When K2PbCuBr6 in Fm-3m is calculated with r2SCAN meta-GGA, the unit cell volume (Z = 4) is 1299 Å³.
We ran DFT (PBEsol) on VCr2C2 in Cmcm and found that its unit cell volume (Z = 4) is 179.0 Å³.
When WCoRh7 in Fmm2 is calculated with HSE06 hybrid DFT, the unit cell volume (36 atoms) is 491.2 Å³.
When Pd3Ni3GeSi5 in P4mm is calculated with PET-OMat-S (machine-learned potential), the unit cell volume (Z = 1) is 159.6 Å³ and the volume per atom is 13.30 Å³.
When TaNiOs2 in P4/mmm is calculated with r2SCAN meta-GGA, the unit cell volume is 56.00 Å³ and the number of formula units Z is 1.
We ran HSE06 hybrid DFT on MgHfIrAl in F-43m and found that its unit cell volume is 259.9 Å³, its number of atoms in the cell is 16 and its volume per atom is 16.25 Å³.
We ran r2SCAN+rVV10 on Sr4As2O in I4/mmm and found that its unit cell volume (Z = 2) is 379.5 Å³.
We ran r2SCAN meta-GGA on Ti2TaNbRu2Al10 in I4/mmm and found that its unit cell volume is 488.9 Å³ and its number of formula units Z is 2.
We ran AM05 on In2PAs in Cm and found that its unit cell volume is 438.4 Å³ and its number of atoms in the cell is 16.
When merenskyite (PdTe2) is calculated with HSEsol, the unit cell volume (3 atoms) is 70.56 Å³.
We ran r2SCAN meta-GGA on W5Mo7 in P2/m and found that its unit cell volume (Z = 1) is 189.1 Å³.
We ran HSE06 hybrid DFT on CoMoO(PO4) in C2/c and found that its unit cell volume is 374.4 Å³, its number of atoms in the cell is 32 and its volume per atom is 11.70 Å³.
When Sc6RuP2 in P-62m is calculated with DFT-LDA, the unit cell volume (9 atoms) is 162.1 Å³.
We ran DFT (PBE) on TmPdSn in Pnma and found that its unit cell volume is 261.1 Å³ and its number of atoms in the cell is 12.
We ran rev-vdW-DF2 on Ge2S3 in R-3 and found that its unit cell volume (hexagonal axes, Z = 6) is 618.0 Å³.
We ran r2SCAN meta-GGA on MnFeGe in P-3m1 and found that its unit cell volume is 78.72 Å³ and its number of atoms in the cell is 6.
We ran HSE06 hybrid DFT on CdBe2S3 in Cc and found that its unit cell volume is 416.4 Å³ and its number of atoms in the cell is 24.
We ran r2SCAN meta-GGA on MgSnN2 in R-3m and found that its unit cell volume (hexagonal axes, Z = 3) is 134.4 Å³.
When KAlO2 in Pbca is calculated with HSE06 hybrid DFT, the unit cell volume is 920.3 Å³ and the number of atoms in the cell is 64.
When Li2RuWO6 in R3 is calculated with r2SCAN+U, the unit cell volume (hexagonal axes, Z = 3) is 299.4 Å³.
We ran AM05 on WO3 in P4/nmm and found that its unit cell volume is 111.9 Å³ and its number of formula units Z is 2.
When V4TiNbGa4 in P4/m is calculated with DFT (PBEsol), the unit cell volume (Z = 1) is 145.2 Å³.
When In2Se in R-3m is calculated with r2SCAN meta-GGA, the unit cell volume (hexagonal axes, Z = 6) is 495.8 Å³ and the volume per atom is 27.55 Å³.
We ran GFN1-xTB (tight binding) on Pb4CdTe3Se2 in C2/m and found that its unit cell volume (20 atoms) is 566.9 Å³.